DFT results

We ran GGA-PBEsol on HfMoN2 [P-6m2, #187] and found that its unit cell volume (4 atoms) is 42.24 Å³.

We ran r2SCAN+U+rVV10 on FeSn2O2Cl2 [C2/m, #12] and found that its unit cell volume (14 atoms) is 272.2 Å³.

When CaCd2As2 [P-3m1, #164] is calculated with GGA-PBE, the unit cell volume (5 atoms) is 123.8 Å³.

When B2NP [P-4m2, #115] is calculated with WC, the unit cell volume is 34.51 Å³, the number of formula units Z is 1 and the volume per atom is 8.627 Å³.

When TaIrZn [P-62m, #189] is calculated with r²SCAN, the unit cell volume is 136.8 Å³ and the number of atoms in the cell is 9.

We ran PET-OMat-S (machine-learned potential) on SbBP2 [P3m1] and found that its unit cell volume (8 atoms) is 157.6 Å³.

When Mg3SSe2 [Immm, #71] is calculated with HSE, the unit cell volume (12 atoms) is 231.9 Å³ and the volume per atom is 19.32 Å³.

We ran BLYP on MgZn5O6 [Cm, #8] and found that its unit cell volume is 306.8 Å³ and its number of formula units Z is 2.

We ran GGA-PBEsol on Y4InSe2S [I4/mmm] and found that its unit cell volume (16 atoms) is 381.1 Å³ and its volume per atom is 23.82 Å³.

We ran r2SCAN+D3(BJ) on Au2TiAl [P4/mmm] and found that its unit cell volume is 64.71 Å³ and its number of formula units Z is 1.

When Ca2As [I4/mmm, #139] is calculated with r²SCAN, the unit cell volume is 327.3 Å³ and the number of atoms in the cell is 12.

When Zn4SeTe3 [R-3m] is calculated with r²SCAN, the unit cell volume (hexagonal axes) is 535.2 Å³ and the number of atoms in the cell is 24.

When AgAu [R-3m, #166] is calculated with r2SCAN+rVV10, the unit cell volume (hexagonal axes) is 102.3 Å³ and the number of atoms in the cell is 6.

When Mg4Ge3Se5Te2 [R3m, #160] is calculated with MACE-MPA-0 (machine-learned potential), the unit cell volume (hexagonal axes) is 982.5 Å³ and the number of formula units Z is 3.

When Ni3Si [Pm-3m] is calculated with AM05, the unit cell volume (4 atoms) is 41.24 Å³ and the volume per atom is 10.31 Å³.

We ran GGA-PBEsol on GaPdMn2N [P4/mmm, #123] (remark: not the ground state) and found that its unit cell volume is 60.01 Å³ and its number of formula units Z is 1.

When PbHgSeTe [P63mc, #186] is calculated with PET-OMAD-S+D3(BJ) (machine-learned potential), the unit cell volume is 257.6 Å³ and the number of formula units Z is 2.

We ran r2SCANh on Ba7CuNb16O48 [P1] and found that its unit cell volume is 997.9 Å³ and its number of atoms in the cell is 72.

When GaAl2N3 [Imm2, #44] is calculated with PBE+D3(BJ), the unit cell volume is 129.8 Å³ and the number of formula units Z is 2.

When Zr5Ta2Nb5O5N15 [Cm, #8] is calculated with r²SCAN, the unit cell volume (64 atoms) is 858.9 Å³ and the volume per atom is 13.42 Å³.

When ordered W0.5Mo0.5O2 [P21, #4] is calculated with r²SCAN, the unit cell volume (12 atoms) is 132.4 Å³.

When BeMg3O4 [Cm, #8] is calculated with GGA-PBE, the unit cell volume is 172.9 Å³ and the number of atoms in the cell is 16.

When ZrZn2Al [P4/mmm, #123] is calculated with GGA-PBEsol, the unit cell volume is 64.80 Å³ and the number of formula units Z is 1.

When BaCdZnSb2 [Pnma, #62] is calculated with HSE06+D3, the unit cell volume (20 atoms) is 561.6 Å³.